Compound	Symmetry	Method	Remark	Result
LaIrAl₂ intermetallic	Cmcm	MACE-MPA-0 (machine-learned potential)	-	cell volume (Z = 4) 332.9 Å³; volume per atom 20.81 Å³
orthorhombic ZrCaO₃	-	rigid-ion Morse (force field)	-	volume of the conventional unit cell 258.4 Å³; number of formula units Z 4
K2Hg3Ge2Se8	C2	PBE+D3(BJ)	-	cell volume V (Z = 2) 874.7 Å³; volume per atom 29.16 Å³
barium lutetium hafnium oxide (Ba₁₅LuHf₁₆O₄₈)	Cm	r2SCAN0	-	conventional cell volume 2298 Å³; number of formula units Z 2
VMgPO₆	Cm	PBEsol	-	unit-cell volume (18 atoms) 214.5 Å³
TiGeO₃	R-3	rev-vdW-DF2	-	conventional cell volume (hexagonal axes, 30 atoms) 426.6 Å³
ScRu₂In intermetallic	Fm-3m	r2SCAN	-	cell volume V 262.6 Å³; number of atoms in the cell 16; volume per atom 16.41 Å³
MnAsO₄	I4₁md	r2SCAN	-	unit cell volume 235.2 Å³; number of formula units Z 4; volume per atom 9.800 Å³
TiCo	Pm-3m	LDA	not the ground state; doubtful	cell volume V 24.48 Å³; number of formula units Z 1; volume per atom 12.24 Å³
Mg2Hf	P-3m1	r2SCAN	-	conventional cell volume 66.03 Å³; number of formula units Z 1
Th₃Se₃H₃IBr₂	Cm	SevenNet-0+D3(BJ) (machine-learned potential)	-	volume of the unit cell (24 atoms) 577.1 Å³
ilmenite-type SnZnO₃	-	PBEsol	-	volume of the conventional unit cell (hexagonal axes, 30 atoms) 343.6 Å³
cesium rubidium calcium hydride (CsRbCaH₄)	Cmcm	AM05	-	unit-cell volume (Z = 4) 628.9 Å³
Ti₃HfSi₂Ge₂	Pm	PBEsol	-	unit cell volume 125.5 Å³; number of formula units Z 1
ruthenium palladium silicide (RuPdSi₂)	P4/mmm	PET-OMAD-S (machine-learned potential)	-	cell volume (4 atoms) 52.24 Å³
Al₃Se₂S	Immm	r2SCAN	-	unit cell volume (12 atoms) 229.9 Å³
Y₄SiGeTe₂	Cmmm	PBEsol	-	unit cell volume 417.8 Å³; number of formula units Z 2
In₂HgSeS₃	Ima2	r2SCAN+rVV10	-	volume of the unit cell (Z = 4) 668.9 Å³; volume per atom 23.89 Å³
Mo	Im-3m	r2SCAN	-	cell volume V (2 atoms) 31.40 Å³
copper vanadium selenide (CuV₂Se₄)	Fd-3m	r2SCAN	-	unit-cell volume 1124 Å³; number of formula units Z 8
rock-salt InN	Fm-3m	PBEsol	-	unit-cell volume 100.5 Å³; number of formula units Z 4; volume per atom 12.57 Å³
WGeSi	Cmmm	PBEsol	-	conventional cell volume (12 atoms) 170.1 Å³
NiBaSiGe	Pm	r2SCAN	-	unit cell volume (Z = 2) 168.8 Å³; volume per atom 21.09 Å³
magnesium beryllium molybdenum nitride (MgBeMo₂N₄)	R3m	r2SCAN	-	conventional cell volume (hexagonal axes, Z = 3) 222.7 Å³